1. ScMgNiRh [F-43m]: r2SCAN formation energy from the elements -0.58 eV atom⁻¹
2. Tl2MoO2S2 [C2/c]: MS0 (remark: doubtful: it includes the strain energy of another functional's geometry) formation energy from the elements -1.03 eV atom⁻¹
3. rock-salt SmS [Fm-3m], 4f electrons in the valence: RPBE formation energy from the elements -2.08 eV atom⁻¹ [measured: formation enthalpy = -103.2 kcal/mol, or -2.238 eV/atom (298 K)]
4. Cu2FeBr4 [I-42m]: r2SCAN+rVV10 formation energy from the elements -0.64 eV atom⁻¹
5. Mg3Se2S [P-3m1]: r2SCAN formation energy from the elements -1.52 eV atom⁻¹
6. iron tetraboride (FeB4) [Immm]: r2SCAN formation energy from the elements -0.07 eV atom⁻¹
7. HfPd4Zn [F-43m]: vdW-DF-C09 formation energy from the elements -0.40 eV atom⁻¹
8. Ti2CoIn [C2/m]: PET-OMat-S (machine-learned potential) formation energy from the elements -0.29 eV atom⁻¹